Computed values

Formula	Space group	Method	Result
monoclinic HgTeO4	C2/c	HSE	volume of the conventional unit cell 420.7 Å³; number of atoms in the cell 24
triclinic Lu3V7SbSiO24	P1	HSE	volume of the conventional unit cell (36 atoms) 410.4 Å³
trigonal Co7Ni	P-3m1	r²SCAN	volume of the conventional unit cell (16 atoms) 170.6 Å³
Sc2InN	P63/mmc	HSE	volume of the conventional unit cell (8 atoms) 136.6 Å³; volume per atom 17.08 Å³
Tl3OBr	Pm-3m	r2SCAN+rVV10	volume of the conventional unit cell 139.3 Å³; number of atoms in the cell 5; volume per atom 27.86 Å³
monoclinic MnSbSe2Cl	C2/m	r2SCAN+rVV10	volume of the conventional unit cell (Z = 4) 492.2 Å³
orthorhombic Li6GeSi2O9	Cmc21	r²SCAN	volume of the conventional unit cell (Z = 4) 721.4 Å³
orthorhombic KTaWO6	Ima2	r2SCAN+rVV10	volume of the conventional unit cell 558.7 Å³; number of formula units Z 4
MgIrNiIn	F-43m	r²SCAN	volume of the conventional unit cell (16 atoms) 243.5 Å³
tetragonal IrCuAl6	P4/mmm	MACE-MPA-0 (machine-learned potential)	volume of the conventional unit cell (Z = 1) 115.8 Å³; volume per atom 14.48 Å³
TiAs2S5	C2	vdW-DF-cx	volume of the conventional unit cell 334.4 Å³; number of atoms in the cell 16
TaWGe2	Pm	HSE	volume of the conventional unit cell 65.84 Å³; number of formula units Z 1